[HSE06] monoclinic ZrO2 (space group P2_1/c, monoclinic), Ta_Zr: (0/+1) donor level above the valence band = 4.57 eV, (0/+1) donor level below the conduction band = 0.64 eV
[HSE06] CsTmZnSe3 (space group Cmcm, orthorhombic), Tm_Cs (remark: 4f levels left out): (+1/+2) double donor level above the valence band = 2.30 eV, (+1/+2) double donor level below the conduction band = 0.77 eV, (-1/+1) transition level above the valence band = 2.38 eV, (-1/+1) transition level below the conduction band = 0.69 eV, (-2/-1) double acceptor level above the valence band = 2.83 eV, (-2/-1) double acceptor level below the conduction band = 0.24 eV
[DD-RSH-CAM] Y3ONS2 (space group C2/m, monoclinic), P_S, 4i site at (0.36, 0, 0.53): (+2/+3) triple donor level above the valence band = 1.01 eV, (+2/+3) triple donor level below the conduction band = 2.79 eV, (-1/0) acceptor level above the valence band = 1.60 eV, (-1/0) acceptor level below the conduction band = 2.21 eV
[DD-RSH-CAM] Zn5SeS4 (space group I-4m2, tetragonal), Se_Zn, 4e Wyckoff site, (x, y, z) = (0, 0, 0.2): (+1/+2) double donor level above the valence band = 0.66 eV, (+1/+2) double donor level below the conduction band = 3.05 eV, (0/+1) donor level above the valence band = 1.05 eV, (0/+1) donor level below the conduction band = 2.66 eV, (-1/0) acceptor level above the valence band = 2.49 eV, (-1/0) acceptor level below the conduction band = 1.21 eV
[r2SCAN+rVV10 with HSE06 band edges] Bi2Te3 (space group C2/m, monoclinic), Sn_Bi, 4i site at (0.23, 0, 0.69): (-1/+1) transition level above the valence band = 0.30 eV, (-1/+1) transition level below the conduction band = 0.24 eV
[r2SCAN] 4H-SiC (space group P6_3mc, hexagonal), O_C–Ti_Si complex: (+1/+2) double donor level above the valence band = 1.36 eV, (0/+1) donor level above the valence band = 1.68 eV, (-1/0) acceptor level above the valence band = 2.33 eV
[HSE06] ScTiSbO6 (space group P-31c, trigonal), N_O: (-1/0) acceptor level above the valence band = 2.25 eV, (-1/0) acceptor level below the conduction band = 2.19 eV
[HSE06] PbUO4 (space group Pbcm), Tl on Pb's site: (-1/+1) transition level above the valence band = 0.99 eV, (-1/+1) transition level below the conduction band = 2.14 eV
[r2SCAN with HSE06 band edges] SrCa3Ge2 (space group Pmc2_1, orthorhombic), La_Sr: (0/+1) donor level above the valence band = 0.81 eV, (0/+1) donor level below the conduction band = 0.01 eV
[HSE06] MoFe2P12 (space group Pbcn), Fe vacancy (remark: further charges may be stable): (-1/0) acceptor level above the valence band = 0.49 eV, (-1/0) acceptor level below the conduction band = 0.15 eV
[HSE06] MgMoN2 (space group P6_3/mmc, hexagonal), O_N (remark: further charges may be stable): (0/+1) donor level above the valence band = 0.94 eV, (0/+1) donor level below the conduction band = 0.30 eV
[r2SCAN+rVV10 with HSE06 band edges] Sb2S3 (space group P-1), interstitial H (remark: further charges may be stable): (-1/+1) transition level above the valence band = 1.51 eV, (-1/+1) transition level below the conduction band = 0.93 eV